DFT results

Q: What does r2SCAN give for Hf6ON2 in P-31m?
A: The ΔE$_{hull}$ is 44 meV/atom, the cohesive energy is 7.14 eV/atom, the DOS at E$_{F}$ is 0.65 per eV per atom, the band-structure Sommerfeld coefficient γ$_{band}$ is 13.68 mJ/(mol K²), the ρ$_{calc}$ is 13.46 g/cc and the formation enthalpy with spin-orbit coupling is -1.517 eV/atom.